At the r2SCAN meta-GGA level, La3Ru2N6 [I4/mmm] shows a cell volume (Z = 2) of 305.6 Å³. According to RPBE, Mg5S4Se [I-4m2] has a cell volume of 502.3 Å³ and a number of atoms in the cell of 20.